Simulation summary

A (101) slab of Ag16 Ge8 Mg7 Pb1 Se32 [P1] was studied in DFT (r2SCAN) (remark: may be polar), where its surface energy equals 0.40 J/m2. The (11-20) surface of SrGeF6 [R-3m] (10.7 Å film) was studied in DFT-LDA (remark: doubtful: it includes the strain energy of another functional's geometry), where its surface energy equals 0.35 J/m2. A (001) slab of H1 O8 P2 Rb1 Zn2 [P-1] (terminated by H over O and PO) was studied in DFT (r2SCAN), where its surface energy equals 0.31 J/m2. The (110) surface of SnGeTe2 [Pm] was studied in r2SCAN+rVV10, where its surface energy equals 0.32 J/m2.